## rhombohedral Ba₂RhCu₂ [R3̄m]
r²SCAN+rVV10 results
real permittivity ε′ at 633 nm: -0.24
ε″(633 nm): 8.9